Calculated properties

Within r2SCAN meta-GGA, niobium gallium carbide (Nb4GaC3) in #194 is found to have a compression modulus of 231 GPa.
YAgIn intermetallic in #187 was studied in r2SCAN meta-GGA, where its hyperbolic spectral bandwidth Δ(ħω) equals 0.00 eV and its ⟨ε2^inter⟩ (800–2500 nm) equals 19.
Within r2SCAN meta-GGA, C14 ScFe2 is found to have an elastic stiffness constant C11 of 199 GPa, an elastic stiffness constant C12 of 69.4 GPa, an elastic stiffness constant C13 of 70.0 GPa, an elastic stiffness constant C33 of 194 GPa and an elastic stiffness constant C44 of 42.7 GPa.
a Pb(001)/BaF2(111) (fluorite structure) stack was studied in r²SCAN+rVV10 with HSE06 band edges, where its electron Schottky barrier equals 3.53 eV.
zirconium gallium silicide (Zr2GaSi) in #11 was studied in r2SCAN meta-GGA, where its product of resistivity and electron mean free path along the least favourable axis equals 35.4 ×10⁻¹⁶ Ω m².
HfTi2Pd in P4mm was studied in r2SCAN meta-GGA, where its principal EFG component Vzz at the Hf site equals 2.31 ×10²¹ V/m², its η of the EFG at Hf equals 0.00, its magnitude of the Hf quadrupole coupling constant equals 188 MHz, its highest Hf NQR frequency equals 40.4 MHz, its principal EFG component Vzz at the Pd site equals -7.53 ×10²¹ V/m² and its η of the EFG at Pd equals 0.00.
Within DFT-LDA, Cd6S2Se3Te in Cm is found to have a lowest ω_opt(Γ) (< 0 if imaginary) of 27.82 cm⁻¹.
P6/mmm LaCu2(10-11) on R-3m Pt2Te3(0001) was studied in r²SCAN+rVV10, where its W_sep equals 1.32 J m-2, its minimum distance across the interface d_min equals 2.54 Å and its contact potential Vc equals -1.73 eV.
Within TASK, Ag2MgSiS4 in Pmn21 is found to have a calculated band-gap energy of 3.3 eV.
Ag3In(AsO4)2 in C2/m was studied in r²SCAN shifted to the HSE06 gap, where its refractive index n (λ → ∞) equals 1.96, its clamped-ion dielectric permittivity ε(∞) equals 3.84, its RI at 589 nm equals 2.02, its Δn (long-wavelength limit) equals 0.048, its birefringence at 589 nm equals 0.062 and its energy at which direct absorption first reaches 1 per micrometre equals 2.98 eV.
The (100) face of Ta3NbTc4 intermetallic in #229 was studied in r2SCAN meta-GGA, where its work function equals 3.1 eV.
Electrons in Al4SbAs3 in P-43m was studied in HSE06 with spin–orbit coupling, where its maximum S²σ/τ at 300 K equals 1.8 ×10¹⁰ W/(m K² s), its maximum S²σ/τ at 600 K equals 4.9 ×10¹⁰ W/(m K² s) and its maximum S²σ/τ at 900 K equals 9.7 ×10¹⁰ W/(m K² s).
Within r²SCAN+rVV10, Cs2AgVS4 in Fddd is found to have a principal EFG component Vzz at the V site of 1.75 ×10²¹ V/m², a η of the EFG at V of 0.47, a magnitude of the V quadrupole coupling constant of 2.20 MHz, a highest V NQR frequency of 0.460 MHz, a principal EFG component Vzz at the S site of -3.87 ×10²¹ V/m² and a η of the EFG at S of 0.93.
Within r2SCAN meta-GGA, barium lanthanum niobium oxide (Ba2LaNb5O15) in #127 is found to have a principal EFG component Vzz at the Ba site of 11.4 ×10²¹ V/m², a η of the EFG at Ba of 0.34, a magnitude of the Ba quadrupole coupling constant of 65.3 MHz, a highest Ba NQR frequency of 33.3 MHz, a principal EFG component Vzz at the La site of -1.86 ×10²¹ V/m² and a η of the EFG at La of 0.00.
Within r2SCAN meta-GGA, Ca2TiPt4Ga3 intermetallic in #115 is found to have a net magnetic moment μ of 0.0 Bohr magnetons per atom.
francium thallium tantalum oxide (Fr2TlTaO4) in #44 was studied in HSE06 hybrid DFT, where its calculated smallest direct band-gap energy Eg,dir equals 5.05 eV, its calculated Eg (with SOC) equals 4.54 eV and its calculated lowest direct bandgap including spin-orbit interaction equals 4.91 eV.